Q: What does HSE06 give for Cs2Ag3Br7 [Pm]?
A: The calculated least direct gap is 2.01 eV.

Q: What does r2SCAN give for the cesium lutetium fluoride CsLuF4 [Cmcm]?
A: The calculated least direct gap is 6.15 eV.

Task: estimate the HSE06 result for the lithium vanadium nitride LiVN2 [R-3m].
Answer: calculated least direct gap 0.27 eV

Task: estimate the r2SCAN result for NaAlSBr2 [Ima2].
Answer: calculated least direct gap 4.04 eV

Q: What does HSE06 give for the potassium tantalum oxide KTaO2 [P63/mmc]?
A: The calculated least direct gap is 1.93 eV and the density is 8.37 g/cm³.

Task: estimate the r2SCAN result for the thallium lead tantalum oxide TlPb2Ta3O10 [Amm2].
Answer: calculated least direct gap 3.58 eV

Task: estimate the r2SCAN result for KInCl3F [P-6].
Answer: calculated least direct gap 4.56 eV

Q: What does r²SCAN+U give for CsCuMnF6 [P-1]?
A: The calculated least direct gap is 0.95 eV.

Task: estimate the HSE06 result for the cesium palladium bromide Cs2PdBr4 [Cmce].
Answer: calculated least direct gap 1.79 eV

Task: estimate the HSE06 result for AgZnPO4 [I-4].
Answer: calculated least direct gap 4.43 eV

Task: estimate the HSE06 result for Y2SiBr2 [R-3m].
Answer: calculated least direct gap 0.88 eV

Q: What does HSE06 give for Cs2PbCl6 [P-3m1]?
A: The calculated least direct gap is 2.52 eV.

Task: estimate the HSE06 result for cubic perovskite AgNiF3 [Pm-3m].
Answer: calculated least direct gap 3.68 eV

Q: What does HSE06 give for the holmium magnesium titanium oxide Ho2MgTiO6 [P21] (remark: 4f levels left out)?
A: The calculated least direct gap is 3.74 eV.

Q: What does r²SCAN+U give for Cs2TlNiO4 [C2/m]?
A: The calculated least direct gap is 1.80 eV.

Q: What does HSE06 give for CsPN2 [Cmce]?
A: The calculated least direct gap is 4.06 eV.